DFT results

Within r²SCAN+D3(BJ)-ATM, orthorhombic CaO3 [Aea2] is found to have a formation energy of -1.58 eV/atom.